Simulation summary

Crystal, Symmetry, Functional, Remark, Onset of direct absorption at 1 per μm [eV], Calculated onset above band gap [eV], Onset of direct absorption at 10 per μm [eV], Direct absorption at 589 nm [per μm], Efficiency of an ideal solar cell 0.5 μm thick by direct absorption [%]
trigonal LiCaPO4, "P31c, no. 159", r2SCAN shifted to the HSE06 gap, -, 7.90, 0.95, 8.38, 0.00, 0.0
orthorhombic SbPO4, "Pnma, no. 62", r2SCAN+rVV10 shifted to the HSE06 gap, -, 5.47, 0.36, 5.56, 0.00, 0.0
monoclinic C12H12CaN2O8, "P21/c, no. 14", r2SCAN+rVV10 shifted to the HSE06 gap, -, 3.93, 0.04, 3.95, 0.00, 0.1
monoclinic Tm2OS2, "P21/c, no. 14", r2SCAN shifted to the HSE06 gap, 4f levels left out, 3.80, 0.12, 4.21, 0.00, 0.3
trigonal ordered K1.5Li0.5ZnH4, "P-3m1, no. 164", r2SCAN shifted to the HSE06 gap, -, 5.69, 0.57, 5.77, 0.00, 0.0
PbF4, I4/mmm, r2SCAN+rVV10 shifted to the HSE06 gap, -, 4.29, 0.45, 4.93, 0.00, 0.0
C5H5NOS, Pna21, r2SCAN+rVV10 shifted to the HSE06 gap, -, 4.09, 0.13, 4.14, 0.00, 0.0
monoclinic BiWO4F, "C2/m, no. 12", r2SCAN shifted to the HSE06 gap, -, 5.51, 0.13, 5.62, 0.00, 0.0
monoclinic C8H2Cu2N12O, "C2/c, no. 15", r2SCAN+rVV10 shifted to the HSE06 gap, -, 4.20, 0.74, 4.43, 0.00, 0.3
monoclinic Cs2CaThS4, "P2/m, no. 10", r2SCAN+rVV10 shifted to the HSE06 gap, -, 3.50, 0.53, 3.97, 0.00, 1.6
orthorhombic RbTlMgF6, "Imma, no. 74", r2SCAN shifted to the HSE06 gap, -, 5.40, 0.38, 6.13, 0.00, 0.0
orthorhombic KNaSrBr4, "Imma, no. 74", r2SCAN+rVV10 shifted to the HSE06 gap, -, 5.37, 0.13, 6.71, 0.00, 0.0
orthorhombic CsSr2Br5, "Immm, no. 71", r2SCAN+rVV10 shifted to the HSE06 gap, -, 5.41, 0.26, 6.42, 0.00, 0.0